We ran r²SCAN+rVV10 on a film of orthorhombic NiSi (111) on monoclinic Mg3P2O8 (011) (remark: this method failed a lab check: work of separation) and found that its interface separation energy is 0.633 J/m².